CaCuSb2 in P4/nmm was studied in DFT (r2SCAN), where its cell volume V (8 atoms) equals 192.6 Å³.
MnGa2In6 in P-62m was studied in DFT (r2SCAN), where its cell volume V equals 207.3 Å³ and its number of atoms in the cell equals 9.
Within r2SCAN-L, Ni2Zn in Immm is found to have a cell volume V (Z = 2) of 68.47 Å³.
Within r2SCAN+rVV10, BiCuS2 in Cmc21 is found to have a cell volume V (Z = 4) of 350.7 Å³.
Within r2SCAN+rVV10, CdGaSbS4 in I-4 is found to have a cell volume V of 327.6 Å³ and a number of atoms in the cell of 14.
Ni3Sb4 in C2/m was studied in MACE-MPA-0 (machine-learned potential), where its cell volume V (Z = 2) equals 268.7 Å³.
Within r2SCAN+D3(BJ), SiSbTe3 in R-3 is found to have a cell volume V (hexagonal axes) of 971.0 Å³, a number of atoms in the cell of 30 and a volume per atom of 32.37 Å³.
Within DFT (PBE), MgZn3O4 in P-43m is found to have a cell volume V of 98.33 Å³ and a number of formula units Z of 1.
Na2PdSe2 in Cmc21 was studied in HSE06+D3, where its cell volume V (20 atoms) equals 415.4 Å³.
Sr3Au2Sn3Pb in Cm was studied in MACE-MPA-0 (machine-learned potential) (remark: doubtful: this method may have relaxed the cell to another structure than the given one), where its cell volume V equals 546.7 Å³ and its number of formula units Z equals 2.
K2Pb7 in P-3m1 was studied in DFT (r2SCAN), where its cell volume V (Z = 1) equals 315.1 Å³ and its volume per atom equals 35.01 Å³.
Within r2SCAN+rVV10, Ba5As3 in P63/mcm is found to have a cell volume V of 590.2 Å³ and a number of formula units Z of 2.
α-NaAlO2 in R-3m was studied in DFT (r2SCAN), where its cell volume V (hexagonal axes, 12 atoms) equals 112.6 Å³.
Mn3Ga2O8 in C2/m was studied in hybrid DFT (HSE06), where its cell volume V (Z = 2) equals 282.1 Å³.
Within r2SCAN+rVV10, Na6BaI8 in Fm-3m is found to have a cell volume V (Z = 4) of 2164 Å³ and a volume per atom of 36.07 Å³.
Ti2CN in P4/mmm was studied in r2SCAN+rVV10, where its cell volume V equals 38.92 Å³ and its number of atoms in the cell equals 4.